Computed values

SnIn₂Sb₃ [Cc, #9], antimony-121 Mössbauer spectra; r²SCAN+rVV10; mean isomer shift δ with respect to InSb -0.39 mm/s
Ni₃NbMg₂Sb₃ [Cc, #9], antimony-121 Mössbauer spectra; r²SCAN; mean isomer shift δ with respect to InSb 2.41 mm/s
Ba₅Sb₃O [I4/mcm, #140], antimony-121 Mössbauer spectra; r²SCAN+rVV10; mean isomer shift δ with respect to InSb 0.75 mm/s